Simulation summary

Task: estimate the r2SCAN+rVV10 result for cubic Cs2LaCuCl6 (space group Fm-3m, No. 225).
Answer: density of states effective mass for electrons 32 m_e, NC (300 K) 4.6e+21 per cm³, energy of the next conduction band above the lowest one 0.05 eV, mh 2.7 m_e, DOS effective mass m*_DOS (holes) 15 m_e and effective valence band density of states (300 K) 1.4e+21 per cm³

Task: estimate the r2SCAN result for elpasolite Rb2NaGdF6.
Answer: density of states effective mass for electrons 33 m_e, NC (300 K) 4.8e+21 per cm³, splitting between the lowest CB and the next like-spin CB 0.15 eV, E_CBM(opposite spin) − E_CBM 0.21 eV, mh 25 m_e and DOS effective mass m*_DOS (holes) 22 m_e

Q: What does r2SCAN give for sorensenite (Na4Be2SnSi6O18·2H2O)?
A: The density of states effective mass for electrons is 0.59 m_e, the NC (300 K) is 1.1e+19 per cm³, the energy of the next conduction band above the lowest one is 0.71 eV, the mh is 6.1 m_e, the DOS effective mass m*_DOS (holes) is 4.1 m_e and the effective valence band density of states (300 K) is 2.1e+20 per cm³.

Q: What does r2SCAN give for hexagonal RbKSc2S4 (space group P-6m2, No. 187)?
A: The density of states effective mass for electrons is 1.9 m_e, the NC (300 K) is 6.4e+19 per cm³, the energy of the next conduction band above the lowest one is 0.15 eV, the mh is 0.86 m_e, the DOS effective mass m*_DOS (holes) is 3.0 m_e and the effective valence band density of states (300 K) is 1.3e+20 per cm³.

Q: What does r2SCAN+rVV10 give for monoclinic RbK2In3Br6 (space group C2/m, No. 12)?
A: The density of states effective mass for electrons is 0.45 m_e, the NC (300 K) is 7.6e+18 per cm³, the energy of the next conduction band above the lowest one is 0.44 eV, the mh is 7.5 m_e, the DOS effective mass m*_DOS (holes) is 10 m_e and the effective valence band density of states (300 K) is 8.3e+20 per cm³.

Q: What does r2SCAN+rVV10 give for Rb4SeS (space group R-3m)?
A: The density of states effective mass for electrons is 0.34 m_e, the NC (300 K) is 5e+18 per cm³, the energy of the next conduction band above the lowest one is 1.77 eV, the mh is 6.4 m_e, the DOS effective mass m*_DOS (holes) is 15 m_e and the effective valence band density of states (300 K) is 1.4e+21 per cm³.

Task: estimate the r2SCAN result for Rb3SeF7 (space group P4/mbm).
Answer: density of states effective mass for electrons 6.5 m_e, NC (300 K) 4.1e+20 per cm³, energy of the next conduction band above the lowest one 0.00 eV, mh 14 m_e, DOS effective mass m*_DOS (holes) 10 m_e and effective valence band density of states (300 K) 8.4e+20 per cm³

Task: estimate the r2SCAN+rVV10 result for RbVP2S7 (space group C2).
Answer: density of states effective mass for electrons 8.9 m_e, NC (300 K) 6.7e+20 per cm³, splitting between the lowest CB and the next like-spin CB 0.94 eV, mh 6.0 m_e, DOS effective mass m*_DOS (holes) 4.2 m_e and effective valence band density of states (300 K) 2.2e+20 per cm³